Task: estimate the SevenNet-0 (machine-learned potential) result for PbZnSe2 (R-3m, no. 166).
Answer: cell volume (hexagonal axes) 291.7 Å³ and number of formula units Z 3

Task: estimate the DFT-PBEsol result for TiSe2 (I41/amd, no. 141).
Answer: conventional cell volume 255.7 Å³ and number of atoms in the cell 12

Q: What does DFT-HSE06 give for ordered Zr0.5Ti0.5Au4 (P4/m, no. 83)?
A: The unit cell volume is 174.3 Å³, the number of atoms in the cell is 10 and the volume per atom is 17.43 Å³.

Task: estimate the DFT-PBEsol result for Cr2CdC (R3m, no. 160).
Answer: volume of the unit cell (hexagonal axes) 143.6 Å³ and number of atoms in the cell 12

Q: What does DFT-PBE give for PtNiAl2 (Pmmm, no. 47)?
A: The unit cell volume (4 atoms) is 53.72 Å³.

Q: What does DFT-PBEsol give for LuNbO4 (C2/m, no. 12)?
A: The volume of the conventional unit cell (24 atoms) is 351.5 Å³.

Task: estimate the PBE+D3(BJ) result for Al4B4P5N3 (Imm2, no. 44).
Answer: cell volume (32 atoms) 448.2 Å³

Task: estimate the PET-OMat-S (machine-learned potential) result for SnHg5Se5Te (P3m1, no. 156).
Answer: volume of the conventional unit cell 309.6 Å³ and number of atoms in the cell 12

Task: estimate the r2SCAN+rVV10 result for SrGeAs2 (C2/c, no. 15).
Answer: conventional cell volume (Z = 16) 1686 Å³ and volume per atom 26.35 Å³

Task: estimate the DFT-r2SCAN result for Sc5Rh6In (Immm, no. 71).
Answer: cell volume 394.8 Å³ and number of formula units Z 2

Q: What does optB86b-vdW give for MgAlInSe4 (Imma, no. 74)?
A: The cell volume V is 680.2 Å³, the number of formula units Z is 4 and the volume per atom is 24.29 Å³.

Task: estimate the DFT-HSE06 result for Ti4MnMoNi2 (P4/mmm).
Answer: unit cell volume (8 atoms) 110.8 Å³ and volume per atom 13.85 Å³

Q: What does DFT-r2SCAN give for Sr2Nb5O9 (P4/mmm)?
A: The conventional cell volume (Z = 1) is 207.4 Å³.

Q: What does DFT-PBE give for CaAl2Si2 (P-3m1, no. 164)?
A: The volume of the conventional unit cell (5 atoms) is 105.9 Å³.

Q: What does DFT-r2SCAN give for Rb2CmF6 (P-62m, no. 189)?
A: The cell volume is 147.9 Å³, the number of atoms in the cell is 9 and the volume per atom is 16.43 Å³.

Task: estimate the DFT (LDA) result for Sb (Cmce, no. 64).
Answer: unit cell volume 234.7 Å³ and number of atoms in the cell 8

Task: estimate the MACE-MPA-0 (machine-learned potential) result for ordered Cd0.5Zn0.5Si0.5Ge0.5O3 (R3, no. 146).
Answer: unit cell volume (hexagonal axes, 30 atoms) 341.2 Å³

Q: What does HSE06+D3 give for C3H7PO2 (P-1)?
A: The conventional cell volume (Z = 2) is 277.4 Å³.

Task: estimate the DFT-r2SCAN result for tetragonal PtS.
Answer: conventional cell volume (Z = 2) 74.68 Å³ and volume per atom 18.67 Å³

Q: What does DFT-r2SCAN give for NbNi2Be3 (P6/mmm, no. 191)?
A: The volume of the conventional unit cell is 62.82 Å³ and the number of formula units Z is 1.

Task: estimate the DFT-HSE06 result for GaBN2 (P-4m2).
Answer: unit cell volume (4 atoms) 33.33 Å³

Q: What does r2SCAN+rVV10 give for W2TiMoS8 (Pmm2, no. 25)?
A: The conventional cell volume (12 atoms) is 219.7 Å³.

Task: estimate the DFT-PBEsol result for Sc2HfGaC (P4/mmm).
Answer: unit cell volume 85.76 Å³ and number of atoms in the cell 5

Q: What does DFT-r2SCAN give for BaH2 (P4/nmm, no. 129)?
A: The unit cell volume is 112.7 Å³, the number of atoms in the cell is 6 and the volume per atom is 18.78 Å³.